First-principles data

According to PBEsol+DMFT at 600 K with a fixed double counting, paramagnetic, Mn5B6 (space group Cmmm) has a band gap of the paramagnetic state from DMFT of 0.0 eV, a largest instantaneous local magnetic moment along one axis from DMFT of 2.35 μB and a largest long-lived local moment along one axis in paramagnetic DMFT of 1.51 μB.

At the HSE06 with spin–orbit coupling level, holes in In6TeO12 (space group R-3) (remark: The holes are so heavy that they may hop rather than move in bands, which the calculation assumes) shows a thermoelectric power at 900 K and a carrier density of 1e+18 cm⁻³ of 928 uV/K, a thermoelectric power at 900 K and a carrier density of 1e+19 cm⁻³ of 730 uV/K, a thermoelectric power at 900 K and a carrier density of 1e+20 cm⁻³ of 532 uV/K and a thermoelectric power at 900 K and a carrier density of 1e+21 cm⁻³ of 333 uV/K.

At the HSE06+D3(BJ) level, BNH2 (space group P43212) shows an effective mass of electrons of 1.89 m_e.

At the PBE0 level, Ba2TaVO6 (space group I4/mmm) shows a largest site-resolved magnetic moment of 1.52 μB, a volume magnetization μ0M of 0.00 T and an energetic preference for ferromagnetism over the lowest-lying alternative ordering of -21 meV per magnetic atom.